Simulation summary

r²SCAN+rVV10 gives Rb4CeAc3S8 (space group R-3m) a total magnetic moment of 1.00 μB per formula unit.

LDA gives hexagonal Ru₄GeSi (space group P6̄m2, #187) a total magnetic moment per formula unit of 0.00 μB.